At the r2SCAN level, V4W4Mo5 (C2/m) shows an interband ε2 (3 eV) of 21 and an interband ε2 (5 eV) of 20.
According to r2SCAN, ScZnAl (Imma) has an interband ε2 (3 eV) of 11 and an interband ε2 (5 eV) of 14.
According to r2SCAN, Mg2Au4ZnGe (R-3m) has an interband ε2 (0.5 eV) of 66, an interband ε2 (0.75 eV) of 59, an interband ε2 (1 eV) of 49, an interband ε2 (1.25 eV) of 41, an interband ε2 (1.5 eV) of 41 and an interband ε2 (2 eV) of 30.
At the r2SCAN level, Mg14ZrNi (P-6m2) shows an interband ε2 (0.5 eV) of 123, an interband ε2 (0.75 eV) of 84, an interband ε2 (1 eV) of 76, an interband ε2 (1.25 eV) of 49, an interband ε2 (1.5 eV) of 34 and an interband ε2 (2 eV) of 20.
According to r2SCAN, Ti3Mn3Ge2Si (P-62m) has an interband ε2 (0.5 eV) of 41, an interband ε2 (0.75 eV) of 40, an interband ε2 (1 eV) of 33, an interband ε2 (1.25 eV) of 26, an interband ε2 (1.5 eV) of 24 and an interband ε2 (2 eV) of 22.
At the r2SCAN level, TaW (Cmmm) shows an interband ε2 (3 eV) of 18 and an interband ε2 (5 eV) of 16.
At the r2SCAN level, Sc4Ni3Ga (R-3m) shows an interband ε2 (0.5 eV) of 103, an interband ε2 (0.75 eV) of 28, an interband ε2 (1 eV) of 14, an interband ε2 (1.25 eV) of 8.4, an interband ε2 (1.5 eV) of 5.7 and an interband ε2 (2 eV) of 9.2.
According to r2SCAN, Ca2Pt3In (R-3m) has an interband ε2 (0.5 eV) of 92, an interband ε2 (0.75 eV) of 72, an interband ε2 (1 eV) of 37, an interband ε2 (1.25 eV) of 31, an interband ε2 (1.5 eV) of 24 and an interband ε2 (2 eV) of 15.
According to r2SCAN, Mg2Zn3Ga (Cm) has an interband ε2 (0.5 eV) of 31, an interband ε2 (0.75 eV) of 31, an interband ε2 (1 eV) of 42, an interband ε2 (1.25 eV) of 46, an interband ε2 (1.5 eV) of 34 and an interband ε2 (2 eV) of 35.
At the r2SCAN level, Sc2PdSi3 (P6/mmm) shows an interband ε2 (0.5 eV) of 28, an interband ε2 (0.75 eV) of 26, an interband ε2 (1 eV) of 15, an interband ε2 (1.25 eV) of 21, an interband ε2 (1.5 eV) of 26 and an interband ε2 (2 eV) of 22.
According to r2SCAN, NiPtZnAl (P4mm) has an interband ε2 (0.5 eV) of 56, an interband ε2 (0.75 eV) of 42, an interband ε2 (1 eV) of 24, an interband ε2 (1.25 eV) of 14, an interband ε2 (1.5 eV) of 12 and an interband ε2 (2 eV) of 10.
According to r2SCAN, La2Pd4AsP3 (P-4m2) has an interband ε2 (0.5 eV) of 60, an interband ε2 (0.75 eV) of 47, an interband ε2 (1 eV) of 33, an interband ε2 (1.25 eV) of 17, an interband ε2 (1.5 eV) of 13 and an interband ε2 (2 eV) of 11.
At the r2SCAN level, TaNi2B2 (I4/mmm) shows an interband ε2 (0.5 eV) of 73, an interband ε2 (0.75 eV) of 40, an interband ε2 (1 eV) of 28, an interband ε2 (1.25 eV) of 21, an interband ε2 (1.5 eV) of 18 and an interband ε2 (2 eV) of 19.
According to r2SCAN, ZrZnIn (Amm2) has an interband ε2 (0.5 eV) of 46, an interband ε2 (0.75 eV) of 43, an interband ε2 (1 eV) of 32, an interband ε2 (1.25 eV) of 24, an interband ε2 (1.5 eV) of 20 and an interband ε2 (2 eV) of 16.
At the r2SCAN level, Y3Pd2Pt (P21/m) shows an interband ε2 (0.5 eV) of 64, an interband ε2 (0.75 eV) of 43, an interband ε2 (1 eV) of 31, an interband ε2 (1.25 eV) of 24, an interband ε2 (1.5 eV) of 17 and an interband ε2 (2 eV) of 14.
According to r2SCAN, SrRh3C (Pm-3m) has an interband ε2 (0.5 eV) of 17, an interband ε2 (0.75 eV) of 14, an interband ε2 (1 eV) of 14, an interband ε2 (1.25 eV) of 23, an interband ε2 (1.5 eV) of 28 and an interband ε2 (2 eV) of 28.
At the r2SCAN level, Sc5Mg4Ti (P4/mmm) shows an interband ε2 (0.5 eV) of 62, an interband ε2 (0.75 eV) of 44, an interband ε2 (1 eV) of 36, an interband ε2 (1.25 eV) of 26, an interband ε2 (1.5 eV) of 19 and an interband ε2 (2 eV) of 14.
According to r2SCAN, Nb7Ru (I4/mmm) has an interband ε2 (3 eV) of 19 and an interband ε2 (5 eV) of 17.
According to r2SCAN, rock salt TaC has an interband ε2 (3 eV) of 5.5 and an interband ε2 (5 eV) of 17.
According to r2SCAN, Zr3N2 (Immm) has an interband ε2 (0.5 eV) of 34, an interband ε2 (0.75 eV) of 22, an interband ε2 (1 eV) of 22, an interband ε2 (1.25 eV) of 22, an interband ε2 (1.5 eV) of 24 and an interband ε2 (2 eV) of 24.
At the r2SCAN level, BaMgNiGa2 (P4/mmm) shows an interband ε2 (0.5 eV) of 28, an interband ε2 (0.75 eV) of 21, an interband ε2 (1 eV) of 18, an interband ε2 (1.25 eV) of 22, an interband ε2 (1.5 eV) of 22 and an interband ε2 (2 eV) of 27.
At the r2SCAN level, CaPt2ZnGa (I-4m2) shows an interband ε2 (3 eV) of 10 and an interband ε2 (5 eV) of 4.7.
At the r2SCAN level, LaTiAsO2 (Cmcm) shows an interband ε2 (3 eV) of 11 and an interband ε2 (5 eV) of 5.4.
At the r2SCAN level, Zr2In9 (P-3m1) shows an interband ε2 (0.5 eV) of 64, an interband ε2 (0.75 eV) of 51, an interband ε2 (1 eV) of 37, an interband ε2 (1.25 eV) of 34, an interband ε2 (1.5 eV) of 37 and an interband ε2 (2 eV) of 30.